First-principles data

Formula & Symmetry & Theory & Mixing enthalpy with respect to Fm-3m LaTe and Fm-3m PbTe [meV/atom] \\
\hline
LaPbTe$_{2}$ & P4/mmm & PET-OMAD-S (machine-learned potential) & 27.61 \\